{"formula": "Sr₂Au₃Sn intermetallic", "sg": "R3̄m", "xc": "vdW-DF2", "unit cell volume (hexagonal axes, Z = 3) [Å³]": 502.1, "volume per atom [Å³]": 27.90}
{"formula": "AlHf2O3", "sg": "P63/mmc", "xc": "DFT-r2SCAN", "unit cell volume [Å³]": 153.2, "number of atoms in the cell": 12}
{"formula": "cesium sodium cobalt chloride (Cs₂NaCoCl₆)", "sg": "Fm3̄m", "xc": "r²SCAN+rVV10", "conventional cell volume (40 atoms) [Å³]": 1025, "volume per atom [Å³]": 25.63}
{"formula": "KLi2AlF6", "sg": "C2/m", "xc": "DFT-r2SCAN", "unit cell volume (20 atoms) [Å³]": 264.8}
{"formula": "WSeO₆", "sg": "P4mm", "xc": "SevenNet-l3i5 (machine-learned potential)", "unit cell volume [Å³]": 108.6, "number of atoms in the cell": 8, "volume per atom [Å³]": 13.57}
{"formula": "Ga₇AlTe₃Se₅", "sg": "P3m1", "xc": "r²SCAN+D3(BJ)", "cell volume V [Å³]": 426.9, "number of formula units Z": 1, "volume per atom [Å³]": 26.68}
{"formula": "TiReS₃Se", "sg": "R3m", "xc": "HSE06+D3(BJ)", "volume of the unit cell (hexagonal axes, Z = 3) [Å³]": 312.0, "volume per atom [Å³]": 17.33}
{"formula": "Cs₂KZrOH₅", "sg": "I4mm", "xc": "DFT-PBEsol", "unit cell volume [Å³]": 399.2, "number of atoms in the cell": 20, "volume per atom [Å³]": 19.96}
{"formula": "Y₃Ni₂ intermetallic", "sg": "R3̄", "xc": "DFT-r2SCAN", "unit-cell volume (hexagonal axes, Z = 9) [Å³]": 1014}
{"formula": "WC-type tantalum(IV) carbide", "xc": "DFT (LDA)", "cell volume V [Å³]": 22.36, "number of formula units Z": 1}
{"formula": "gallium aluminum nitride (Ga₂AlN₃)", "sg": "P6₃mc", "xc": "DFT-PBEsol", "conventional cell volume (Z = 2) [Å³]": 132.9}
{"formula": "scandium silicide (Sc₅Si₄)", "sg": "Pnma", "xc": "DFT-r2SCAN", "conventional cell volume [Å³]": 682.6, "number of atoms in the cell": 36, "volume per atom [Å³]": 18.96}
{"formula": "Ti₃Co₃GeSi₂", "sg": "P6̄2m", "xc": "DFT-PBE", "unit cell volume [Å³]": 119.4, "number of atoms in the cell": 9}
{"formula": "lanthanum magnesium ruthenium oxide (LaMg₂RuO₆)", "sg": "C2/m", "xc": "r²SCAN+rVV10", "volume of the unit cell (Z = 2) [Å³]": 263.2}
{"formula": "ilmenite-type ZnSnO3", "sg": "R-3", "xc": "MACE-MPA-0 (machine-learned potential)", "unit-cell volume (hexagonal axes, 30 atoms) [Å³]": 356.7}
{"formula": "SnFCl", "sg": "P4/nmm", "xc": "DFT-PBEsol", "unit-cell volume (6 atoms) [Å³]": 113.6}
{"formula": "ordered Si₀.₂₅Ge₀.₇₅", "sg": "P4̄m2", "xc": "DFT-PBEsol", "cell volume V [Å³]": 88.77, "number of atoms in the cell": 4, "volume per atom [Å³]": 22.19}
{"formula": "NbMoTe4", "sg": "Amm2", "xc": "rev-vdW-DF2", "volume of the unit cell [Å³]": 311.6, "number of atoms in the cell": 12}
{"formula": "ScInS3", "sg": "Cmc21", "xc": "r²SCANh", "unit cell volume [Å³]": 480.4, "number of atoms in the cell": 20}
{"formula": "AlGaSSe₂", "sg": "P1", "xc": "DFT-HSE06", "conventional cell volume [Å³]": 551.0, "number of formula units Z": 4}
{"formula": "BaCa₂(O₂)₃", "sg": "C2/c", "xc": "DFT-r2SCAN", "cell volume V (Z = 4) [Å³]": 502.6}
{"formula": "Ge2N2O", "sg": "Cmc21", "xc": "DFT (LDA)", "volume of the conventional unit cell (Z = 4) [Å³]": 271.9}
{"formula": "full-Heusler Ru₂TiSi", "xc": "r²SCAN+rVV10", "cell volume V (16 atoms) [Å³]": 210.4}
{"formula": "lutetium tantalum selenide (LuTaSe₄)", "sg": "P2/c", "xc": "DFT-r2SCAN", "volume of the conventional unit cell (Z = 2) [Å³]": 294.5}
{"formula": "VMnIrNi", "sg": "Pmmm", "xc": "DFT-PBEsol", "remark": "doubtful", "unit cell volume (4 atoms) [Å³]": 48.07, "volume per atom [Å³]": 12.02}
{"formula": "cryolite-type potassium hexafluoroyttrate", "sg": "P2₁/c", "xc": "vdW-DF2", "cell volume [Å³]": 386.8, "number of formula units Z": 2}
{"formula": "Tc₆Ni₃Pd₅ intermetallic", "sg": "P6̄", "xc": "DFT-r2SCAN", "unit cell volume (14 atoms) [Å³]": 190.8}
{"formula": "hafnium indium carbide MAX phase", "xc": "DFT-PBEsol", "conventional cell volume [Å³]": 137.6, "number of formula units Z": 2}
{"formula": "Ga₄N₂AsSb", "sg": "Pmm2", "xc": "PET-OMAD-S (machine-learned potential)", "unit-cell volume (Z = 1) [Å³]": 141.8}
{"formula": "actinium germanide (AcGe)", "sg": "Cmcm", "xc": "DFT-r2SCAN", "unit-cell volume (Z = 4) [Å³]": 242.0}
{"formula": "yttrium gallium nitride (Y₂GaN₃)", "sg": "I4/mmm", "xc": "DFT-r2SCAN", "unit cell volume [Å³]": 160.0, "number of atoms in the cell": 12, "volume per atom [Å³]": 13.33}
{"formula": "D022-TiGa₃", "xc": "PET-OMat-S (machine-learned potential)", "unit cell volume (Z = 2) [Å³]": 127.2}